In3GaSb2As2 (Cm)
functional: r²SCAN
max. Γ phonon freq. (computed cell): 238.1 1/cm

LaLuO8V2 (I-4m2, no. 119)
functional: r²SCAN
max. Γ phonon freq. (computed cell): 915.1 1/cm
mixing energy relative to LaVO4 and LuVO4 in the I41/amd structure: 28.14 meV/atom

SiZn2 (Fm-3m, no. 225)
functional: r²SCAN
max. Γ phonon freq. (computed cell): 239.6 1/cm
Voigt-Reuss-Hill Poisson ratio ν_VRH: 0.332
longitudinal acoustic velocity (polycrystalline average): 4.837 km s⁻¹
polycrystalline transverse sound velocity: 2.424 km s⁻¹
Debye temperature from elastic wave velocities: 317.6 K

ordered Mo0.5W0.5Te2 (Pmm2, no. 25)
functional: r2SCAN+rVV10
max. Γ phonon freq. (computed cell): 284.3 1/cm
mixing energy relative to MoTe2 and WTe2 in the P-6m2 structure: -1.359 meV/atom

CsCl-type RuSc
functional: r²SCAN
max. Γ phonon freq. (computed cell): 262.7 1/cm
Voigt-Reuss-Hill Poisson ratio ν_VRH: 0.332
longitudinal acoustic velocity (polycrystalline average): 5.552 km s⁻¹
polycrystalline transverse sound velocity: 2.784 km s⁻¹
Debye temperature from elastic wave velocities: 366.1 K

CdS2SeZn2 (Cmc21, no. 36)
functional: GGA-PBEsol
max. Γ phonon freq. (computed cell): 324.1 1/cm

AgK2Sb (Cmcm, no. 63)
functional: r²SCAN
max. Γ phonon freq. (computed cell): 191.0 1/cm

CrVZr2 (R-3m, no. 166)
functional: HSE
remark: doubtful
max. Γ phonon freq. (computed cell): 211.4 1/cm

ordered Mo0.25W0.75O3 (Pm, no. 6)
functional: GGA-PBEsol
max. Γ phonon freq. (computed cell): 1031 1/cm

BaIn2SrZn2 (Cm, no. 8)
functional: PET-OMAD-S (machine-learned potential)
max. Γ phonon freq. (computed cell): 147.0 1/cm
mixing energy relative to BaZnIn and SrZnIn in the C2/m structure: 8.569 meV/atom

CsCuTe (P21/m, no. 11)
functional: LDA
max. Γ phonon freq. (computed cell): 300.0 1/cm

CdZn3SeS2Te (Cm)
functional: r²SCAN
max. Γ phonon freq. (computed cell): 285.8 1/cm
mixing energy relative to CdZn3S3Te and CdZn3Se3Te in the Cm structure: 5.818 meV/atom

Br6Na2Pt (R-3, no. 148)
functional: r2SCAN+D3(BJ)
max. Γ phonon freq. (computed cell): 231.3 1/cm

Hg2Mg4S5Te (P1, no. 1)
functional: GGA-PBEsol
max. Γ phonon freq. (computed cell): 357.6 1/cm
mixing energy relative to Mg2HgTe3 and Mg2HgS3 in the Cc structure: 25.07 meV/atom

ordered Mo0.25W0.75Au2 (Imm2, no. 44)
functional: MACE-MPA-0 (machine-learned potential)
max. Γ phonon freq. (computed cell): 164.5 1/cm
mixing energy relative to MoAu2 and WAu2 in the Cmcm structure: -3.747 meV/atom

As2BiCa4Cu4Sb (Imm2, no. 44)
functional: PET-OMat-S (machine-learned potential)
max. Γ phonon freq. (computed cell): 237.1 1/cm

Ag2O (Imma, no. 74)
functional: PET-OMAD-S (machine-learned potential)
max. Γ phonon freq. (computed cell): 484.2 1/cm

As2Au2CaSr (Imm2, no. 44)
functional: r²SCAN
max. Γ phonon freq. (computed cell): 207.5 1/cm

LaGd2Al3F18 (Immm)
functional: SevenNet-0 (machine-learned potential)
max. Γ phonon freq. (computed cell): 655.4 1/cm
mixing energy relative to LaAlF6 and GdAlF6 in the Fm-3m structure: 2.119 meV/atom

CoFe2Ge (P4/mmm, no. 123)
functional: MACE-MPA-0 (machine-learned potential)
max. Γ phonon freq. (computed cell): 271.6 1/cm

MoTaW4 (P-1, no. 2)
functional: SevenNet-l3i5 (machine-learned potential)
max. Γ phonon freq. (computed cell): 203.8 1/cm

ZnO (F-43m)
functional: HSE
max. Γ phonon freq. (computed cell): 558.6 1/cm

CsGaF4 (P4/mmm)
functional: GGA-PBEsol
max. Γ phonon freq. (computed cell): 597.7 1/cm

Co11PbSi4 (Pm-3m)
functional: GGA-PBEsol
max. Γ phonon freq. (computed cell): 365.2 1/cm